DFT results

r2SCAN run on RhTe3 (Pnnm) finished: magnetic moment = 0.0 μB per atom